Simulation summary

Within r2SCAN+rVV10, diyttrium carbide electride is found to have an elongation of the equilibrium crystal shape of 1, a Wulff shape flatness of 1.31, a Wulff-shape surface energy Σγ_hkl A_hkl/ΣA_hkl of 1.13 J/m² and an energy of formation of a 5 nm nanocrystal of -0.209 eV per atom.
Within r2SCAN+rVV10, monoclinic HgCu₂GeTe₃S in No. 8 is found to have an elongation of the equilibrium crystal shape of 1.01, a Wulff shape flatness of 1.08, a percentage area of the main crystallographic form in the equilibrium habit of 13 %, a Wulff-shape surface energy Σγ_hkl A_hkl/ΣA_hkl of 0.49 J/m², an energy of formation of a 5 nm nanocrystal of -0.069 eV per atom and an equilibrium crystal shape (ECS) sphericity Ψ of 0.97.
Ba2Hf7O16 in R-3 was studied in r2SCAN+rVV10, where its elongation of the equilibrium crystal shape equals 1.41, its Wulff shape flatness equals 1, its percentage area of the main crystallographic form in the equilibrium habit equals 84 %, its Wulff-shape surface energy Σγ_hkl A_hkl/ΣA_hkl equals 1.18 J/m², its energy of formation of a 5 nm nanocrystal equals -3.625 eV per atom and its equilibrium crystal shape (ECS) sphericity Ψ equals 0.836.
monoclinic InSi₁₈As₆ in No. 12 was studied in r²SCAN, where its elongation of the equilibrium crystal shape equals 1.04, its Wulff shape flatness equals 8.87, its percentage area of the main crystallographic form in the equilibrium habit equals 83 % and its equilibrium crystal shape (ECS) sphericity Ψ equals 0.46.
SrIr in Cmcm was studied in r2SCAN+rVV10, where its elongation of the equilibrium crystal shape equals 1.46, its Wulff shape flatness equals 1.491, its percentage area of the main crystallographic form in the equilibrium habit equals 40 %, its Wulff-shape surface energy Σγ_hkl A_hkl/ΣA_hkl equals 1.00 J/m², its energy of formation of a 5 nm nanocrystal equals -0.032 eV per atom and its equilibrium crystal shape (ECS) sphericity Ψ equals 0.86.
Within r²SCAN, NbV2C in Cmcm is found to have an elongation of the equilibrium crystal shape of 1.01, a Wulff shape flatness of 1.11, a percentage area of the main crystallographic form in the equilibrium habit of 18 %, a Wulff-shape surface energy Σγ_hkl A_hkl/ΣA_hkl of 3.028 J/m², an energy of formation of a 5 nm nanocrystal of -0.144 eV per atom and an equilibrium crystal shape (ECS) sphericity Ψ of 0.97.
trigonal InSiS₃ in No. 162 was studied in r2SCAN+rVV10, where its elongation of the equilibrium crystal shape equals 1, its Wulff shape flatness equals 4.09, its percentage area of the main crystallographic form in the equilibrium habit equals 63 %, its Wulff-shape surface energy Σγ_hkl A_hkl/ΣA_hkl equals 0.29 J/m², its energy of formation of a 5 nm nanocrystal equals -0.666 eV per atom and its equilibrium crystal shape (ECS) sphericity Ψ equals 0.69.
Within r2SCAN+rVV10, La3AlBr3 in Pm-3m is found to have an elongation of the equilibrium crystal shape of 1, a Wulff shape flatness of 1, a Wulff-shape surface energy Σγ_hkl A_hkl/ΣA_hkl of 0.587 J/m² and an energy of formation of a 5 nm nanocrystal of -1.326 eV per atom.